First-principles data

LuMn4As2 (P42/mnm)
functional: GGA-PBE
total spin moment per formula unit: 0.00 μB

NiAs-type IrSb
functional: r²SCAN+rVV10
total magnetic moment: 0.00 μB per formula unit

KEuGeS4 (P21)
functional: revPBE
magnetic moment per formula unit: 6.00 μB

Li3MgCd2Sb3 (Imm2)
functional: optB86b-vdW
total magnetic moment: 0.00 μB per formula unit